Computed values

[PET-OMAD-S (machine-learned potential)] Ga₆P₂As₃Sb (Cm, #8): cell volume V = 543.1 Å³, number of atoms in the cell = 24, volume per atom = 22.63 Å³
[r2SCAN+rVV10] CsTl₂BS₃ (P2₁/m, #11): cell volume V = 385.1 Å³, number of atoms in the cell = 14